Computed values

Compound; Symmetry; Functional; Remark; Total magnetic moment per formula unit [μB]
V-Cr-Ir compound VCrIr6; P4/mmm; DFT-LDA; another spin order may be lower; 1.20
manganese ruthenium phosphide (MnRuP); P-62m; optB88-vdW; not the ground state; 3.82
WTe2; Pnnm; r²SCAN+rVV10; -; 0.00
cobalt thorium chloride (CoThCl6); Pnna; HSE06+D3; -; 0.00
calcium zirconium oxide (CaZrO3); R3c; r2SCAN meta-GGA; -; 0.00
barium strontium manganese phosphide (BaSrMn2P4); Amm2; r2SCAN meta-GGA; -; 0.00
platinum thorium telluride (PtThTe); P4/nmm; DFT (PBE); -; 0.00
Ba1 Cl1 N3; P2_1/m; HSE06 hybrid DFT; -; 0.00
U2Mn3FeGe4; C2/m; r2SCAN meta-GGA; -; 8.23
marcasite-type RuN2; -; r2SCAN meta-GGA; -; 0.00
lithium strontium oxide (LiSrO); P4/nmm; r2SCAN meta-GGA; -; 0.00
barium vanadium oxide (BaVO3); P6_3/mmc; r2SCAN meta-GGA; -; 0.00